hexagonal AlN (10-10) with a hexagonal Ti (0001) overlayer was studied in r2SCAN+rVV10 with HSE06 band edges (remark: this method failed a lab check: a barrier's change between two metals on one substrate), where its Schottky barrier to the conduction band equals 2.48 eV and its Schottky barrier to the valence band equals 3.17 eV.
Li2O4Rb2Rh (C2/m) was studied in r2SCAN, where its rubidium 4p occupation number per atom equals 5.9, its VBM-referenced center of mass of the occupied Rb 4p partial DOS equals -11.23 eV, its rhodium 4d occupation number per atom equals 7.1, its VBM-referenced center of mass of the occupied Rh 4d partial DOS equals -3.21 eV, its oxygen 2p occupation number per atom equals 5.1 and its VBM-referenced center of mass of the occupied O 2p partial DOS equals -2.82 eV.
C on Si's site next to a vacancy of Si in zinc-blende SiGe (F-43m) (an ordered alloy) was studied in HSE06 (remark: C_Si–v_Si can rearrange into a lower defect; another spin is within 0.1 eV), where its total magnetization for charge state q = -1 equals 1 Bohr magnetons.
Within r2SCAN+rVV10 and r2SCAN, CdMgSe2 (R3m) (remark: signs depend on the cell's orientation) is found to have a piezoelectric strain tensor component d15 of 3.9 pC/N, a piezoelectric strain tensor component d22 of 4.6 pC/N, a piezoelectric strain tensor component d31 of 3.0 pC/N and a piezoelectric strain tensor component d33 of -6.1 pC/N.
Within PET-OMAD-S (machine-learned potential), Bi2O2Te (I4/mmm) (under biaxial strain of +0.8% in the (100) plane) is found to have a strain energy E_s of 1.033 meV/atom and an average of the two in-plane principal stresses (tension taken as positive) of 0.960 GPa.
perovskite MnO3Sm (calculated at 600 K) was studied in r2SCAN+U, where its frequency at 50% cumulative lattice thermal conductivity equals 70 cm⁻¹ and its frequency at 90% cumulative lattice thermal conductivity equals 379 cm⁻¹.
NaAgMnTe3 (P21/m) was studied in r2SCAN+rVV10, where its product of resistivity and electron mean free path along the least favourable axis equals 107 ×10⁻¹⁶ Ω m² and its transport spin polarisation equals 55 %.
Within r2SCAN+rVV10, Sb2Se7V (P-1) is found to have a magnetization M of 0.00 μB per atom.